Calculated properties

Cd(NO₃)₂·4H₂O (#43) by r2SCAN+rVV10 => energy above hull 0.0 meV/atom, cohesive energy 3.66 eV/atom, density 2.69 g/cm³; vs experiment: density = 2.45 g/cm³ (orthorhombic, 298 K)